Calculated properties

According to DFT-PBEsol, Pb3Sn2Se2Te3 [Imm2] has a lowest zone-center optical phonon frequency (negative if imaginary) of -60.41 cm^-1.
According to DFT-PBEsol, TlMgAlCl6 [P312, trigonal] has a lowest zone-center optical phonon frequency (negative if imaginary) of 41.02 cm^-1, a mean clamped-ion dielectric constant of 3.150, a static refractive index n(0) averaged over directions of 1.775 and a refractive index difference n_e − n_o of 0.022.
At the PET-OMat-S (machine-learned potential) level, Mo2Sn3Sb [Fmm2, orthorhombic] shows a lowest zone-center optical phonon frequency (negative if imaginary) of 98.48 cm^-1.
At the r2SCAN+D3(BJ) level, SrBi2O4 [C2/m, monoclinic] (-0.75% biaxial strain in the (100) plane) shows a lowest zone-center optical phonon frequency (negative if imaginary) of 35.74 cm^-1.
At the MACE-MPA-0 (machine-learned potential) level, YCoZnAl2 [I4mm] (remark: doubtful: it relaxed to a cell whose proportions differ from the given one's by over 8%) shows a lowest zone-center optical phonon frequency (negative if imaginary) of 111.8 cm^-1.
According to r2SCAN+rVV10, ZrSeTe [P-3m1, trigonal] has a lowest zone-center optical phonon frequency (negative if imaginary) of 23.69 cm^-1.
At the SevenNet-l3i5 (machine-learned potential) level, damiaoite (PtIn2) shows a lowest zone-center optical phonon frequency (negative if imaginary) of 114.1 cm^-1.
According to CHGNet 0.3.0 (machine-learned potential), CrTiSi3C5 [P3m1, trigonal] has a lowest zone-center optical phonon frequency (negative if imaginary) of -26.99 cm^-1.